Computed values

crystal & space group & method & result \\
\hline
P$_{2}$Se$_{3}$TeY$_{6}$ & C2/m, monoclinic & DFT (r2SCAN) & energy above hull (E$_{hull}$) 27 meV per atom; cohesion energy 5.39 eV per atom; N(E$_{F}$) 0.28 per eV per atom; band value of the electronic specific heat coefficient 7.8 mJ/(mol K²); calculated density 5.41 g/cm^3; energy of formation including the spin-orbit interaction -1.943 eV per atom \\
Ag$_{2}$Pd$_{8}$Y & C2/m, monoclinic & DFT (r2SCAN) & energy above hull (E$_{hull}$) 11 meV per atom; cohesion energy 4.22 eV per atom; N(E$_{F}$) 0.61 per eV per atom; band value of the electronic specific heat coefficient 15.7 mJ/(mol K²); calculated density 10.8 g/cm^3 \\
CoFeTi$_{6}$ & I4/mmm, tetragonal & DFT (r2SCAN) & energy above hull (E$_{hull}$) 48 meV per atom; cohesion energy 4.80 eV per atom; N(E$_{F}$) 1.02 per eV per atom; band value of the electronic specific heat coefficient 19.28 mJ/(mol K²); calculated density 5.49 g/cm^3 \\
AlSiY$_{2}$ & Amm2, orthorhombic & DFT (r2SCAN) & energy above hull (E$_{hull}$) 0.0 meV per atom; cohesion energy 4.86 eV per atom; N(E$_{F}$) 0.33 per eV per atom; band value of the electronic specific heat coefficient 3.12 mJ/(mol K²); calculated density 4.12 g/cm^3 \\
La$_{2}$MgY & P4/mmm, tetragonal & DFT (r2SCAN) & energy above hull (E$_{hull}$) 35 meV per atom; cohesion energy 3.46 eV per atom; N(E$_{F}$) 1.01 per eV per atom; band value of the electronic specific heat coefficient 9.52 mJ/(mol K²); calculated density 4.76 g/cm^3 \\
YTe & P-6m2 & r2SCAN+rVV10 & energy above hull (E$_{hull}$) 9 meV per atom; cohesion energy 4.99 eV per atom; N(E$_{F}$) 0.28 per eV per atom; band value of the electronic specific heat coefficient 1.34 mJ/(mol K²); calculated density 6.14 g/cm^3; energy of formation including the spin-orbit interaction -1.561 eV per atom \\
HfIn$_{2}$Pd$_{4}$Zr & P$\bar{6}$m2, hexagonal & DFT (r2SCAN) & energy above hull (E$_{hull}$) 65 meV per atom; cohesion energy 4.83 eV per atom; N(E$_{F}$) 0.58 per eV per atom; band value of the electronic specific heat coefficient 10.88 mJ/(mol K²); calculated density 10.41 g/cm^3; energy of formation including the spin-orbit interaction -0.678 eV per atom \\
Ba$_{2}$Rh$_{2}$Si & C2/c, monoclinic & DFT (r2SCAN) & energy above hull (E$_{hull}$) 77 meV per atom; cohesion energy 4.46 eV per atom; N(E$_{F}$) 0.62 per eV per atom; band value of the electronic specific heat coefficient 7.35 mJ/(mol K²); calculated density 6.76 g/cm^3 \\
MgRhSn & P$\bar{6}$2m, hexagonal & DFT (r2SCAN) & energy above hull (E$_{hull}$) 46 meV per atom; cohesion energy 3.94 eV per atom; N(E$_{F}$) 0.43 per eV per atom; band value of the electronic specific heat coefficient 3.06 mJ/(mol K²); calculated density 7.55 g/cm^3; energy of formation including the spin-orbit interaction -0.467 eV per atom \\
Co$_{5}$FeIn$_{4}$ & P4/mmm, tetragonal & DFT (r2SCAN) & energy above hull (E$_{hull}$) 173 meV per atom; cohesion energy 3.67 eV per atom; N(E$_{F}$) 0.42 per eV per atom; band value of the electronic specific heat coefficient 10.0 mJ/(mol K²); calculated density 9.38 g/cm^3 \\
CaNi4Si4 & I4/m & DFT (r2SCAN) & energy above hull (E$_{hull}$) 44 meV per atom; cohesion energy 4.90 eV per atom; N(E$_{F}$) 0.16 per eV per atom; band value of the electronic specific heat coefficient 3.42 mJ/(mol K²); calculated density 4.93 g/cm^3 \\
NiCu6 & R-3m & DFT (r2SCAN) & energy above hull (E$_{hull}$) 50 meV per atom; cohesion energy 3.95 eV per atom; N(E$_{F}$) 0.36 per eV per atom; band value of the electronic specific heat coefficient 5.95 mJ/(mol K²); calculated density 9.24 g/cm^3 \\
N$_{6}$NpSc$_{5}$ & C2/m, monoclinic & DFT (r2SCAN) & energy above hull (E$_{hull}$) 32 meV per atom; cohesion energy 6.48 eV per atom; N(E$_{F}$) 0.18 per eV per atom; band value of the electronic specific heat coefficient 5.0 mJ/(mol K²); calculated density 6.28 g/cm^3; energy of formation including the spin-orbit interaction -2.049 eV per atom \\
Ga$_{9}$Pd$_{3}$Yb$_{2}$ & C2/c, monoclinic & DFT (r2SCAN) & energy above hull (E$_{hull}$) 0.0 meV per atom; cohesion energy 3.62 eV per atom; N(E$_{F}$) 0.19 per eV per atom; band value of the electronic specific heat coefficient 6.4 mJ/(mol K²); calculated density 9.09 g/cm^3; energy of formation including the spin-orbit interaction -0.630 eV per atom \\
Fe$_{3}$Hf$_{2}$Pt & P6$_{3}$/mmc, hexagonal & DFT (r2SCAN) & energy above hull (E$_{hull}$) 84 meV per atom; cohesion energy 5.85 eV per atom; N(E$_{F}$) 0.34 per eV per atom; band value of the electronic specific heat coefficient 4.86 mJ/(mol K²); calculated density 13.11 g/cm^3; energy of formation including the spin-orbit interaction -0.460 eV per atom \\
MoNi$_{4}$Pt$_{3}$ & I4/mmm, tetragonal & DFT (r2SCAN) & energy above hull (E$_{hull}$) 84 meV per atom; cohesion energy 5.27 eV per atom; N(E$_{F}$) 0.93 per eV per atom; band value of the electronic specific heat coefficient 17.44 mJ/(mol K²); calculated density 14.72 g/cm^3; energy of formation including the spin-orbit interaction -0.102 eV per atom \\
AgInY & P$\bar{6}$m2, hexagonal & DFT (r2SCAN) & energy above hull (E$_{hull}$) 12 meV per atom; cohesion energy 3.63 eV per atom; N(E$_{F}$) 0.64 per eV per atom; band value of the electronic specific heat coefficient 4.53 mJ/(mol K²); calculated density 7.32 g/cm^3 \\
TiCrSi & Pnma & DFT (r2SCAN) & energy above hull (E$_{hull}$) 10 meV per atom; cohesion energy 4.82 eV per atom; N(E$_{F}$) 0.52 per eV per atom; band value of the electronic specific heat coefficient 3.69 mJ/(mol K²); calculated density 5.01 g/cm^3 \\
CuLaZn & Pmma, orthorhombic & DFT (r2SCAN) & energy above hull (E$_{hull}$) 15 meV per atom; cohesion energy 3.38 eV per atom; N(E$_{F}$) 0.74 per eV per atom; band value of the electronic specific heat coefficient 5.28 mJ/(mol K²); calculated density 6.86 g/cm^3 \\
Mg2Pd8Al & C2/m & DFT (r2SCAN) & energy above hull (E$_{hull}$) 37 meV per atom; cohesion energy 4.16 eV per atom; N(E$_{F}$) 0.30 per eV per atom; band value of the electronic specific heat coefficient 7.8 mJ/(mol K²); calculated density 9.31 g/cm^3 \\
Bi$_{2}$CaCu$_{2}$O$_{4}$Se$_{2}$ & I4/mmm, tetragonal & r2SCAN+rVV10 & energy above hull (E$_{hull}$) 53 meV per atom; cohesion energy 4.20 eV per atom; N(E$_{F}$) 0.46 per eV per atom; band value of the electronic specific heat coefficient 11.9 mJ/(mol K²); calculated density 7.07 g/cm^3; energy of formation including the spin-orbit interaction -1.185 eV per atom \\
Am$_{5}$LiSe$_{8}$ & I$\bar{4}$, tetragonal & DFT (r2SCAN) & energy above hull (E$_{hull}$) 37 meV per atom; cohesion energy 4.14 eV per atom; N(E$_{F}$) 0.99 per eV per atom; band value of the electronic specific heat coefficient 32.5 mJ/(mol K²); calculated density 9.01 g/cm^3; energy of formation including the spin-orbit interaction -1.803 eV per atom \\
MnNi$_{9}$Zn$_{2}$ & P4/mmm, tetragonal & DFT (r2SCAN) & energy above hull (E$_{hull}$) 18 meV per atom; cohesion energy 4.14 eV per atom; N(E$_{F}$) 0.69 per eV per atom; band value of the electronic specific heat coefficient 19.4 mJ/(mol K²); calculated density 8.95 g/cm^3 \\
AuPdZn$_{2}$ & Pmma, orthorhombic & DFT (r2SCAN) & energy above hull (E$_{hull}$) 12 meV per atom; cohesion energy 3.02 eV per atom; N(E$_{F}$) 0.25 per eV per atom; band value of the electronic specific heat coefficient 2.40 mJ/(mol K²); calculated density 12.18 g/cm^3; energy of formation including the spin-orbit interaction -0.405 eV per atom \\